At the DFT (r2SCAN) level, ScBiSe [I4/mmm] shows a lowest optical phonon frequency at Γ (imaginary shown as negative) of -27.67 1/cm.
According to DFT (r2SCAN), Zr3Rh4P4 [Immm] has a Zr 4d projected DOS at the Fermi level (states/eV per Zr atom) of 0.56, a Rh 4d projected DOS at the Fermi level (states/eV per Rh atom) of 0.46 and a P 3p projected DOS at the Fermi level (states/eV per P atom) of 0.18.
At the DFT (r2SCAN) level, Mg3CdTeS3 [R3m] (-1% uniaxial strain parallel to [11-20]) shows an energy relative to the unstrained structure of 0.407 meV/atom and a uniaxial stress (tension positive) of -0.510 GPa.
At the hybrid DFT (HSE06) level, Rh2Si [Pnma] shows a calculated energy band gap of 0.00 eV.
At the DFT (r2SCAN) level, MoCrP [Pnma] shows a mean atomic volume of 13.0 Å3/atom.
At the DFT (r2SCAN) level, BaCu2Al [P63/mmc] shows a bulk modulus K of 54 GPa.
At the r2SCAN+SOC level, Cr2TiTe4 [C2/m] shows a m_orb(Ti) for M ∥ b of -0.023 μ_B.
At the DFT (r2SCAN) level, Nb2AuN [Cmcm] shows a NN Nb–N separation of 2.13 angstrom and a closest Au–Au contact distance of 2.70 angstrom.
At the DFT (r2SCAN) level, ruthenium sesquisilicide [I4/mmm] shows a lowest optical phonon frequency at Γ (imaginary shown as negative) of 124.3 1/cm.
According to DFT (PBEsol), LaPt4Ga6 [P-6m2] has a D(E) averaged from about 0.4 eV below to about 0.4 eV above EF of 0.368 states/eV per atom.
According to hybrid DFT (HSE06), A-type terbium(III) oxide (biaxially strained by +1% in the (0001) plane) has a largest on-site spin moment of 5.887 μ_B.
At the DFT-LDA level, α-strontium metasilicate [C2/c] (biaxially strained by -0.8% in the (100) plane) shows a calculated energy band gap of 4.57 eV.
According to rVV10, a free-standing 2D crystal of Co2TeO3Cl2 [P2_1/m] (1 monolayer) has an energy of cleavage of 0.76 J/m^2.
According to DFT (r2SCAN), CaTbCuSe2S [Cmcm] has a conduction-band effective mass of 0.63 m₀.
According to DFT (r2SCAN), Sr2Ir4InGa3 [P-4m2] has an interband part of Im ε(ω) at a photon energy of 0.5 eV of 45, an interband part of Im ε(ω) at a photon energy of 0.75 eV of 36, an interband part of Im ε(ω) at a photon energy of 1 eV of 34, an interband part of Im ε(ω) at a photon energy of 1.25 eV of 26, an interband part of Im ε(ω) at a photon energy of 1.5 eV of 24 and an interband part of Im ε(ω) at a photon energy of 2 eV of 23.
According to r2SCAN+SOC, RbCrSnO4 [Pm] has a m_orb(Cr) for M ∥ b of -0.024 μ_B.
At the DFT (r2SCAN) level, Hf6CoP2 [P-62m] shows an ε1 at 633 nm of -0.83 and an imaginary dielectric function ε2(633 nm) of 24.
At the HSE06+SOC level, free carriers (electrons) in KSbB2O6 [Cc] shows a thermopower at 600 K for a doping level of 1e+18 cm⁻³ of -525 μV/K, a thermopower at 600 K for a doping level of 1e+19 cm⁻³ of -329 μV/K, a thermopower at 600 K for a doping level of 1e+20 cm⁻³ of -149 μV/K and a thermopower at 600 K for a doping level of 1e+21 cm⁻³ of -43 μV/K.
According to DFT (r2SCAN), NaBrF2 [P6_3/mmc] (at 12 GPa) has a lowest optical phonon frequency at Γ (imaginary shown as negative) of -92.36 1/cm.
According to DFT (r2SCAN), CaFe4B4 [P4_2/n] has a crystal density of 5.35 g/cc, an energy relative to the most stable decomposition products of 37 meV/atom, a crystal binding energy relative to isolated atoms of 5.31 eV per atom and a DOS at the Fermi level of 0.15 per eV per atom.
At the r2SCAN and r2SCAN+rVV10 level, W3MoSe6S2 [P3m1] (remark: signs depend on the cell's orientation) shows a r22 (electronic contribution) of 0.25 pm/V, a r33 (electronic contribution) of 0.12 pm/V, a r51 (electronic contribution) of 0.01 pm/V and a r13 (electronic contribution) of 0.00 pm/V.
According to r2SCAN+rVV10, F-43m ZnTe(110) on P-4m2 AlInAs2(100) [zincblende (110)] has a work of separation W_sep of 1.33 J/m^2, a min. cross-interface atomic distance of 2.40 angstrom and an interface dipole of -0.14 eV.
At the r2SCAN+SOC level, YAlSi [Cmcm] (remark: The undoped crystal's own electrons and holes change the coefficient by 10 μV/K or more up to 10²¹ per cm³ at 300 K, up to 10²¹ at 600 K and up to 10²¹ at 900 K, and the second set's often at heavier doping and lower temperature too. Those values hang on the overlap, and on giving electrons and holes the same relaxation time. r2SCAN can close a real gap) shows an undoped electrical conductivity over relaxation time at 300 K of 370 ×10¹⁸ per Ω m s, an undoped electrical conductivity over relaxation time at 600 K of 370 ×10¹⁸ per Ω m s and an undoped electrical conductivity over relaxation time at 900 K of 370 ×10¹⁸ per Ω m s.
According to DFT (r2SCAN), Ca4PdAu3 [Pmm2] has a ΔHf of -0.82 eV per atom.